Calculated properties

Q: What does r²SCAN give for monoclinic Y2ZnSi2 in C2/m, No. 12?
A: The energy above hull is 61 meV/atom, the cohesive energy is 4.55 eV/atom, the states at Fermi level is 0.54 per eV per atom, the unenhanced Sommerfeld coefficient is 6.40 mJ/(mol K²) and the density is 4.86 g/cm³.

Task: estimate the r²SCAN result for rhombohedral Sc3Ni8Ge in R3m, No. 160.
Answer: energy above hull 69 meV/atom, cohesive energy 4.85 eV/atom, states at Fermi level 0.75 per eV per atom, unenhanced Sommerfeld coefficient 21.2 mJ/(mol K²) and density 7.17 g/cm³

Task: estimate the r²SCAN result for hexagonal ErZnGa in P63mc, No. 186.
Answer: energy above hull 0.0 meV/atom, states at Fermi level 0.12 per eV per atom, unenhanced Sommerfeld coefficient 0.84 mJ/(mol K²) and density 8.68 g/cm³

Task: estimate the r²SCAN result for tetragonal Sr2Ag4ZnAl3 in P-4m2, No. 115.
Answer: energy above hull 69 meV/atom, cohesive energy 2.96 eV/atom, states at Fermi level 0.50 per eV per atom, unenhanced Sommerfeld coefficient 11.8 mJ/(mol K²) and density 5.68 g/cm³

Task: estimate the PBEsol+DMFT result for TiNb2N3 in P63mc.
Answer: electronic heat capacity coefficient γ 10.206 mJ/(mol K²)

Q: What does r²SCAN give for SrAu3Si in I4mm?
A: The energy above hull is 19 meV/atom, the cohesive energy is 3.93 eV/atom, the states at Fermi level is 0.36 per eV per atom, the unenhanced Sommerfeld coefficient is 4.20 mJ/(mol K²), the density is 11.01 g/cm³ and the formation energy with spin-orbit coupling is -0.599 eV/atom.

Q: What does r2SCAN+rVV10 give for monoclinic AgAuTeSe3 in P21/m, No. 11?
A: The energy above hull is 36 meV/atom, the cohesive energy is 3.00 eV/atom, the states at Fermi level is 0.02 per eV per atom, the unenhanced Sommerfeld coefficient is 0.30 mJ/(mol K²), the density is 7.43 g/cm³ and the formation energy with spin-orbit coupling is -0.065 eV/atom.

Task: estimate the r²SCAN result for monoclinic Ca2LaTaO6 in Pc, No. 7.
Answer: vibrational entropy (50 K) 17 J/(mol K), vibrational entropy (100 K) 60 J/(mol K), vibrational entropy (200 K) 148 J/(mol K), vibrational entropy (298 K) 222 J/(mol K), vibrational entropy (600 K) 376 J/(mol K) and vibrational entropy (1000 K) 499 J/(mol K)

Q: What does PBEsol+DMFT give for tetragonal Ti2WMn3 in P4/mmm, No. 123?
A: The electronic heat capacity coefficient γ is 23.196 mJ/(mol K²).

Task: estimate the PBEsol+DMFT result for V2CN in P3m1.
Answer: electronic heat capacity coefficient γ 9.060 mJ/(mol K²)

Task: estimate the r²SCAN result for monoclinic Ba3Ag2Zn4 in C2/m, No. 12.
Answer: energy above hull 27 meV/atom, cohesive energy 2.20 eV/atom, states at Fermi level 0.63 per eV per atom, unenhanced Sommerfeld coefficient 13.23 mJ/(mol K²) and density 5.71 g/cm³

Task: estimate the r²SCAN result for hexagonal Sr2CaSi6 in P6/mmm, No. 191.
Answer: energy above hull 84 meV/atom, cohesive energy 4.08 eV/atom, states at Fermi level 0.55 per eV per atom, unenhanced Sommerfeld coefficient 11.61 mJ/(mol K²) and density 3.23 g/cm³